## AgCuHgSiS4 (space group I-4)
r²SCAN+rVV10 results
cell volume V (16 atoms): 326.4 Å³

## LaCuSb2 (space group P4/nmm)
PBEsol results
unit cell volume (Z = 2): 191.9 Å³
volume per atom: 23.99 Å³

## Ag2CoMnO4 (space group I-4m2)
PW91 results
conventional cell volume: 188.8 Å³
number of atoms in the cell: 16

## ErIrPb (space group P-62m)
r²SCAN results
cell volume: 193.1 Å³
number of atoms in the cell: 9
volume per atom: 21.46 Å³

## hexagonal BaAlGa (space group P-6m2)
PBEsol+D3(BJ) results
unit cell volume: 83.96 Å³
number of atoms in the cell: 3

## In2AlSb2As (space group P3m1)
BEEF-vdW results
cell volume (Z = 2): 391.2 Å³

## rhombohedral Ge5SSe3Te (space group R3m)
PBEsol results
remark: doubtful: it relaxed to a cell whose proportions differ from the given one's by over 8%
volume of the unit cell (hexagonal axes): 664.5 Å³
number of formula units Z: 3

## orthorhombic In2SeS (space group Pmn2_1)
PBEsol results
remark: doubtful: it relaxed to a cell whose proportions differ from the given one's by over 8%
conventional cell volume: 194.8 Å³
number of formula units Z: 2

## C49 HfSi2 (space group Cmcm)
LDA results
conventional cell volume: 186.5 Å³
number of formula units Z: 4

## orthorhombic Ta3W2Ni (space group Cmmm)
MACE-MPA-0 (machine-learned potential) results
conventional cell volume (Z = 2): 196.0 Å³

## TaIr3Si2 (space group P4/mmm)
r²SCAN results
unit-cell volume: 83.33 Å³
number of atoms in the cell: 6

## trigonal AlGa2N3 (space group P-3m1)
PBE results
cell volume V: 55.86 Å³
number of atoms in the cell: 6

## trigonal discandium carbide (space group P-3m1)
r²SCAN results
unit cell volume: 54.27 Å³
number of formula units Z: 1
volume per atom: 18.09 Å³

## orthorhombic lutetium tritelluride (space group Cmcm)
r²SCAN+rVV10 results
cell volume: 465.4 Å³
number of formula units Z: 4

## tetragonal Li2SnBr4Cl2 (space group I4/mmm)
PBEsol results
volume of the unit cell: 507.7 Å³
number of atoms in the cell: 18

## monoclinic NaO3Cl (space group P2_1/m)
PBEsol results
cell volume: 139.2 Å³
number of atoms in the cell: 10

## monoclinic Ni5O8 (space group C2/m)
r²SCAN+U results
unit cell volume: 246.0 Å³
number of atoms in the cell: 26

## monoclinic NaGa2PaCl8 (space group P2/m)
r²SCAN+rVV10 results
volume of the unit cell: 361.2 Å³
number of formula units Z: 1

## tetragonal InAlP2 (space group P-4m2)
PBEsol results
cell volume: 90.98 Å³
number of formula units Z: 1

## rhombohedral KFePb2O6 (space group R3)
PBEsol results
remark: not the ground state
cell volume V (hexagonal axes, 30 atoms): 427.2 Å³
volume per atom: 14.24 Å³

## tetragonal Ga7NP6 (space group I-4m2)
PBEsol results
cell volume (28 atoms): 521.7 Å³

## monoclinic Na2MnIrO6 (space group C2/m)
r²SCAN+U results
volume of the conventional unit cell: 206.6 Å³
number of formula units Z: 2

## tetragonal lanthanum gallate (space group I4/mcm)
PBEsol results
volume of the conventional unit cell: 232.9 Å³
number of atoms in the cell: 20
volume per atom: 11.65 Å³

## tetragonal In4AlSb5 (space group I-4m2)
PET-OMat-S (machine-learned potential) results
unit-cell volume: 703.6 Å³
number of formula units Z: 2
volume per atom: 35.18 Å³